Calculations on Bi₂FePdZr₂ in I-42d, #122 with r²SCAN yield a strongest infrared line wavenumber of 231 1/cm, a highest infrared intensity among the vibrational modes of 1532 km/mol, a sum of IR intensities of 3438 km/mol and a highest polar longitudinal optical phonon frequency of 267 1/cm.
With r²SCAN, we obtain for AsO₄TlZn in P2₁, #4 a strongest infrared line wavenumber of 795 1/cm, a highest infrared intensity among the vibrational modes of 481 km/mol, a sum of IR intensities of 3544 km/mol and a highest polar longitudinal optical phonon frequency of 881 1/cm.
Calculations on α-AsBiO₄ with r²SCAN yield a strongest infrared line wavenumber of 835 1/cm, a highest infrared intensity among the vibrational modes of 633 km/mol, a sum of IR intensities of 5123 km/mol and a highest polar longitudinal optical phonon frequency of 899 1/cm.
With r2SCAN and PBEsol+U, we obtain for Cr₃Mg₂ScSe₈ in R-3m, #166 a strongest infrared line wavenumber of 287 1/cm, a highest infrared intensity among the vibrational modes of 907 km/mol, a sum of IR intensities of 4238 km/mol and a highest polar longitudinal optical phonon frequency of 310 1/cm.
Calculations on Al₂Ca₂O₇Si in P2₁, #4 with r²SCAN yield a strongest infrared line wavenumber of 818 1/cm, a highest infrared intensity among the vibrational modes of 597 km/mol, a sum of IR intensities of 7501 km/mol and a highest polar longitudinal optical phonon frequency of 1061 1/cm.
With r²SCAN, we obtain for usovite (Al₂Ba₂CaF₁₄Mg) a strongest infrared line wavenumber of 639 1/cm, a highest infrared intensity among the vibrational modes of 846 km/mol, a sum of IR intensities of 5644 km/mol and a highest polar longitudinal optical phonon frequency of 714 1/cm.
With r²SCAN, we obtain for Hf2(AsO4)2(SO4) in Cc a strongest infrared line wavenumber of 862 1/cm, a highest infrared intensity among the vibrational modes of 2042 km/mol, a sum of IR intensities of 17105 km/mol and a highest polar longitudinal optical phonon frequency of 1227 1/cm.
Calculations on BrLi₁₀N₃ in P-6m2, #187 with r²SCAN yield a strongest infrared line wavenumber of 460 1/cm, a highest infrared intensity among the vibrational modes of 2093 km/mol, a sum of IR intensities of 6939 km/mol and a highest polar longitudinal optical phonon frequency of 749 1/cm.
With r²SCAN, we obtain for Li₄NbO₁₂Ta₃ in R3, #146 a strongest infrared line wavenumber of 580 1/cm, a highest infrared intensity among the vibrational modes of 7416 km/mol, a sum of IR intensities of 29552 km/mol and a highest polar longitudinal optical phonon frequency of 911 1/cm.
With r²SCAN, we obtain for HfPbS₃ in Pnma, #62 a strongest infrared line wavenumber of 152 1/cm, a highest infrared intensity among the vibrational modes of 1209 km/mol, a sum of IR intensities of 2674 km/mol and a highest polar longitudinal optical phonon frequency of 334 1/cm.
Calculations on Al₅Sb₃Te₃ in Pmm2, #25 with r2SCAN+rVV10 and r2SCAN yield a strongest infrared line wavenumber of 311 1/cm, a highest infrared intensity among the vibrational modes of 524 km/mol, a sum of IR intensities of 2950 km/mol and a highest polar longitudinal optical phonon frequency of 365 1/cm.
With r²SCAN, we obtain for Ag₂BeS₄Sn in I-42m, #121 a strongest infrared line wavenumber of 447 1/cm, a highest infrared intensity among the vibrational modes of 1247 km/mol, a sum of IR intensities of 2677 km/mol and a highest polar longitudinal optical phonon frequency of 557 1/cm.
With r²SCAN, we obtain for BaO₅PdPr₂ in P4/mbm, #127 a strongest infrared line wavenumber of 577 1/cm, a highest infrared intensity among the vibrational modes of 1489 km/mol, a sum of IR intensities of 7243 km/mol and a highest polar longitudinal optical phonon frequency of 680 1/cm.
With r2SCAN+U and HSE06, we obtain for CrKO₂ in R-3m, #166 a strongest infrared line wavenumber of 427 1/cm, a highest infrared intensity among the vibrational modes of 1867 km/mol, a sum of IR intensities of 2320 km/mol and a highest polar longitudinal optical phonon frequency of 646 1/cm.
Calculations on PS₂ScSe₂ in P-1, #2 with r2SCAN+rVV10 and r2SCAN yield a strongest infrared line wavenumber of 448 1/cm, a highest infrared intensity among the vibrational modes of 427 km/mol, a sum of IR intensities of 2003 km/mol and a highest polar longitudinal optical phonon frequency of 551 1/cm.
Calculations on C₄N₄NiZn in P4₂/mcm, #132 with r²SCAN yield a strongest infrared line wavenumber of 2228 1/cm, a highest infrared intensity among the vibrational modes of 910 km/mol, a sum of IR intensities of 2221 km/mol and a highest polar longitudinal optical phonon frequency of 2247 1/cm.
With r2SCAN+U and HSE06, we obtain for ClFeMoO₄ in P4/nmm, #129 a strongest infrared line wavenumber of 814 1/cm, a highest infrared intensity among the vibrational modes of 5076 km/mol, a sum of IR intensities of 7857 km/mol and a highest polar longitudinal optical phonon frequency of 993 1/cm.
Calculations on HoKS₂ in R-3m, #166 with r2SCAN+rVV10 and r2SCAN yield a strongest infrared line wavenumber of 187 1/cm, a highest infrared intensity among the vibrational modes of 1081 km/mol, a sum of IR intensities of 1379 km/mol and a highest polar longitudinal optical phonon frequency of 305 1/cm.
Calculations on Ca₂N₂Sr in P-3m1, #164 with r²SCAN yield a strongest infrared line wavenumber of 366 1/cm, a highest infrared intensity among the vibrational modes of 2838 km/mol, a sum of IR intensities of 4653 km/mol and a highest polar longitudinal optical phonon frequency of 535 1/cm.
With r2SCAN+U and HSE06, we obtain for MnVF4 in Cmmm a strongest infrared line wavenumber of 400 1/cm, a highest infrared intensity among the vibrational modes of 402 km/mol, a sum of IR intensities of 1422 km/mol and a highest polar longitudinal optical phonon frequency of 532 1/cm.
Calculations on CaSn2Se3 in Immm with r2SCAN+rVV10 and r2SCAN yield a strongest infrared line wavenumber of 1 1/cm, a highest infrared intensity among the vibrational modes of 1458 km/mol, a sum of IR intensities of 3780 km/mol and a highest polar longitudinal optical phonon frequency of 219 1/cm.
With r2SCAN+rVV10 and r2SCAN, we obtain for K₂PdSe₂ in Immm, #71 a strongest infrared line wavenumber of 229 1/cm, a highest infrared intensity among the vibrational modes of 196 km/mol, a sum of IR intensities of 487 km/mol and a highest polar longitudinal optical phonon frequency of 248 1/cm.
With r2SCAN+rVV10 and r2SCAN, we obtain for LaRbSe₂ in R-3m, #166 a strongest infrared line wavenumber of 123 1/cm, a highest infrared intensity among the vibrational modes of 661 km/mol, a sum of IR intensities of 805 km/mol and a highest polar longitudinal optical phonon frequency of 198 1/cm.
With r2SCAN and HSE06, we obtain for AgBa₃Nb₂O₉ in C2/m, #12 a strongest infrared line wavenumber of 523 1/cm, a highest infrared intensity among the vibrational modes of 3311 km/mol, a sum of IR intensities of 22403 km/mol and a highest polar longitudinal optical phonon frequency of 812 1/cm.
With r²SCAN, we obtain for BiFO₄S in C2/m, #12 a strongest infrared line wavenumber of 944 1/cm, a highest infrared intensity among the vibrational modes of 1714 km/mol, a sum of IR intensities of 6395 km/mol and a highest polar longitudinal optical phonon frequency of 1291 1/cm.